Simulation summary

According to rev-vdW-DF2, Nb3Te2 in I4/mmm, #139 has a mean atomic volume of 22.3 Å^3/atom.

According to DFT-r2SCAN, ZnAu2Pd2 in C2/m, #12 has a reflectance at 450 nm of 52 %, a reflectance at 550 nm of 56 %, a reflectance at 633 nm of 60 % and a reflectance at 650 nm of 61 %.

At the DFT-r2SCAN level, SmNiSi2 in Cmcm shows an absorptive part of the interband relative permittivity at 3 eV of 14 and an absorptive part of the interband relative permittivity at 5 eV of 9.3.

According to r²SCAN+rVV10, As4Se3 in Pnma, #62 has a shear modulus of elasticity of 7 GPa and a Young's modulus E of 17 GPa.

At the WC level, Pd2Ta3 in I4/mmm, #139 ((100)-plane biaxial strain: -1.5%) shows a calculated electronic band gap of 0.00 eV.

According to DFT-r2SCAN, ZrAuZn in Immm has an absorptive part of the interband relative permittivity at 0.5 eV of 46, an absorptive part of the interband relative permittivity at 0.75 eV of 30, an absorptive part of the interband relative permittivity at 1 eV of 31, an absorptive part of the interband relative permittivity at 1.25 eV of 34, an absorptive part of the interband relative permittivity at 1.5 eV of 31 and an absorptive part of the interband relative permittivity at 2 eV of 25.

At the the calculation of canting by spin-orbit coupling (symmetry alone) level, FeMnLa3S7 in P63, #173 shows a θ_cant of 0.00 degrees, a weak FM moment per magnetic site of 0.000 μ_B and a weak magnetic polarization (μ0M) of 0 mT.

According to DFT (LDA), RhTa in P4/mmm, #123 (remark: without LO-TO splitting) has a highest-frequency Γ mode without LO–TO splitting of 206 cm^-1.

At the r²SCAN+rVV10 level, NiY8Te4Se3 in R-3m, #166 shows a real dielectric function ε1(633 nm) of 0.95 and an imaginary part of the dielectric function at 633 nm of 5.8.

According to DFT-r2SCAN, WMgSr2O6 in C2/m, #12 has a main component Vzz of the EFG tensor at Sr of -2.17 ×10²¹ V/m², a strontium electric field gradient (EFG) asymmetry parameter of 0.50, a modulus of the strontium nuclear quadrupole coupling e²Qq/h of 16.0 MHz, a highest NQR transition frequency for Sr of 2.62 MHz, a main component Vzz of the EFG tensor at Mg of 0.105 ×10²¹ V/m² and a magnesium electric field gradient (EFG) asymmetry parameter of 0.62.

According to DFT-r2SCAN, Rh4VMg3 in P4/mmm, #123 has a crystal density of 7.71 g/cm³.

At the DFT-r2SCAN level, RhV3O9 in C2/c shows a C11 of 68.2 GPa, a C12 of 37.5 GPa, a C13 of 18.8 GPa, a C22 of 102 GPa, a C23 of 37.7 GPa and a C33 of 70.4 GPa.